Calculated properties

formula, space group, functional, Fe spin moment magnitude (with SOC) [μ_B], total spin moment (SOC included) [μB per formula unit]
FePt₆Ag, #123, r2SCAN meta-GGA, 3.54, 4.67